{"formula": "PtPd3", "sg": "No. 25", "xc": "r²SCAN+SOC", "unit-cell volume [Å³]": 60.24, "number of formula units Z": 1, "volume per atom [Å³]": 15.06}
{"formula": "PdIn", "sg": "No. 221", "xc": "GGA-PBEsol", "volume of the conventional unit cell [Å³]": 34.11, "number of atoms in the cell": 2}
{"formula": "La5Sb3", "sg": "No. 193", "xc": "GGA-PBE", "cell volume V [Å³]": 528.5, "number of atoms in the cell": 16, "volume per atom [Å³]": 33.03}
{"formula": "In4NP2Sb", "sg": "Pmm2", "xc": "GGA-PBEsol", "unit cell volume [Å³]": 196.1, "number of formula units Z": 1, "volume per atom [Å³]": 24.51}